{"formula": "SnRuCoNb", "sg": "F-43m, cubic", "xc": "DFT (r2SCAN)", "V/N [Å^3/atom]": 15.5}
{"formula": "Sr4Bi2O9", "sg": "P21/c", "case": "Sn on Bi's site, site 2b at 0.5 0 0", "xc": "r2SCAN with HSE06 band edges", "remark": "further charges may be stable", "(+1/−1) thermodynamic transition level above the valence band edge [eV]": 0.84, "(+1/−1) thermodynamic transition level below the conduction band edge [eV]": 1.52}
{"formula": "AlScLa2O6", "sg": "P2_1/c, monoclinic", "case": "Al-on-Sc antisite defect", "xc": "hybrid DFT (HSE06)", "(+2/0) thermodynamic transition level above the valence band edge [eV]": 0.51, "(+2/0) thermodynamic transition level below the conduction band edge [eV]": 5.40}
{"formula": "SnSb2Te4(0001) covered by cubic zirconia(111)", "xc": "r2SCAN+rVV10", "ideal work of separation (W_sep) [J/m^2]": 0.401, "shortest interfacial contact distance [angstrom]": 2.90, "interface dipole Δ [eV]": 0.259}
{"formula": "α-SrCN2", "sg": "Pnma", "case": "N vacancy, site 4c at 0.42 0.25 0.32", "xc": "r2SCAN with HSE06 band edges", "E_ZPL (hole capture, initial charge 0) [eV]": 3.58, "lattice relaxation energy for hole capture by the 0 charge state [eV]": 1.12, "mean phonon energy ħω for hole capture at q = 0 [meV]": 116, "classical NMP hole-capture barrier (initial charge state 0) [eV]": 1.34, "peak emission energy E_em for hole capture at charge 0 (if radiative) [eV]": 2.46, "spectral width of the emission at room temperature (h⁺ capture, initial q = 0) [eV]": 0.86}
{"formula": "GaTi2Si3", "sg": "Amm2, orthorhombic", "xc": "DFT (r2SCAN)", "occupation n_3p per Si atom": 2.8, "occupied Si 3p band centre relative to E_F [eV]": -3.98}
{"formula": "kesterite copper zinc tin sulphide", "case": "+2.4% biaxial strain in the (110) plane, other dimensions held", "xc": "hybrid DFT (HSE06)", "calculated band gap [eV]": 1.38}
{"formula": "gallium arsenide–germanium heterointerface, strained to Ge (110)", "xc": "HSE06 + spin-orbit coupling", "band offset VBM(GaAs) − VBM(Ge) [eV]": -0.582, "calculated E_g(GaAs) [eV]": 1.31, "calculated E_g(Ge) [eV]": 0.716, "observed": "the interface of GaAs with Ge: valence band offset = 0.52 eV (Ge's edge is the higher)"}
{"formula": "Th2TlK3S6", "sg": "C2/m, monoclinic", "xc": "r2SCAN+rVV10", "average electron effective mass [m₀]": 1.00}
{"formula": "BaAl4Sb2O12", "sg": "I4/m", "case": "at 300 K", "xc": "DFT (r2SCAN)", "lattice thermal conductivity along the a axis within a single 100 nm grain [W/(m·K)]": 4.4, "κ_L ∥ b (within one 100 nm grain) [W/(m·K)]": 4.4, "phonon thermal conductivity in the c direction inside one 100 nm grain [W/(m·K)]": 6.6}
{"formula": "NiPuP", "sg": "P6_3/mmc, hexagonal", "xc": "hybrid DFT (HSE06)", "calculated band gap [eV]": 0.00}
{"formula": "Co3N", "sg": "P6322", "xc": "DFT (r2SCAN)", "V/N [Å^3/atom]": 9.7}
{"formula": "gallium orthoniobate", "sg": "C2/m, monoclinic", "case": "at 600 K", "xc": "DFT (r2SCAN)", "lattice thermal conductivity along the a axis within a single 100 nm grain [W/(m·K)]": 2.8, "κ_L ∥ b (within one 100 nm grain) [W/(m·K)]": 4.5, "phonon thermal conductivity in the c direction inside one 100 nm grain [W/(m·K)]": 3.2}
{"formula": "Sn3VNb12", "sg": "Pmmm, orthorhombic", "xc": "DFT (r2SCAN)", "calculated electronic band gap E_g with SOC included [eV]": 0.00}
{"formula": "In(IO3)2(OH)·H2O", "sg": "P-1", "xc": "r2SCAN and r2SCAN+rVV10", "largest ω_LO among the polar modes [cm-1]": 3755}
{"formula": "Sc40O60 glass (at.%)", "case": "Nb replacing Sc, mean over sites", "xc": "hybrid DFT (HSE06)", "remark": "this method failed its lab check; a learned potential made the glass", "U_eff = E(q+1) + E(q−1) − 2E(q) at q = +1 [eV]": 0.62, "U_eff = E(q+1) + E(q−1) − 2E(q) at q = 0 [eV]": 0.43}